{"formula": "Pd9InSb2", "sg": "P-3m1", "xc": "HSE", "unit cell volume [Å³]": 192.2, "number of atoms in the cell": 12, "volume per atom [Å³]": 16.02}
{"formula": "MgNi₄S₅", "sg": "I4/mmm, no. 139", "xc": "r2SCAN+rVV10", "unit cell volume (Z = 2) [Å³]": 376.4}
{"formula": "ZrNiGe", "sg": "Pnma, no. 62", "xc": "r²SCAN", "unit cell volume (Z = 4) [Å³]": 186.5, "volume per atom [Å³]": 15.54}
{"formula": "PbSnTe₂", "sg": "P4/mmm, no. 123", "xc": "DFT-LDA", "unit cell volume (Z = 1) [Å³]": 125.3}
{"formula": "BeCu₂SiS₄", "sg": "I4̄2m, no. 121", "xc": "r²SCAN", "unit cell volume (16 atoms) [Å³]": 265.5}
{"formula": "AgPdNbO4", "sg": "C2", "xc": "r²SCAN", "unit cell volume (28 atoms) [Å³]": 362.9, "volume per atom [Å³]": 12.96}
{"formula": "Y2RuAlO6", "sg": "Fm-3m", "xc": "GGA-PBE", "unit cell volume (Z = 4) [Å³]": 445.3}
{"formula": "MgAgBi", "sg": "P4/nmm, no. 129", "xc": "r²SCAN", "unit cell volume [Å³]": 141.3, "number of atoms in the cell": 6, "volume per atom [Å³]": 23.55}
{"formula": "anatase-type tin dioxide", "xc": "PBE+D3", "unit cell volume [Å³]": 168.5, "number of formula units Z": 4}
{"formula": "BiSbTe3", "sg": "R3m", "xc": "DFT-LDA", "unit cell volume (hexagonal axes) [Å³]": 483.7, "number of formula units Z": 3}
{"formula": "CuGa2PSe2", "sg": "I-4m2", "xc": "r²SCAN", "unit cell volume [Å³]": 255.2, "number of formula units Z": 2}
{"formula": "In₃P₂As", "sg": "Imm2, no. 44", "xc": "PET-OMat-S (machine-learned potential)", "unit cell volume (12 atoms) [Å³]": 329.6}
{"formula": "TiPt2S2Se4", "sg": "P3m1", "xc": "r2SCAN+D3(BJ)+SOC", "unit cell volume [Å³]": 189.0, "number of atoms in the cell": 9}
{"formula": "C3Se2Cl4", "sg": "P21/m", "xc": "r2SCAN+D4", "unit cell volume [Å³]": 389.2, "number of atoms in the cell": 18, "volume per atom [Å³]": 21.62}
{"formula": "Na₂MgZnAs₂", "sg": "P4̄m2, no. 115", "xc": "HSE", "unit cell volume [Å³]": 131.1, "number of formula units Z": 1}
{"formula": "PbCdS₂", "sg": "P3m1, no. 156", "xc": "r²SCAN", "unit cell volume (Z = 1) [Å³]": 119.8, "volume per atom [Å³]": 29.95}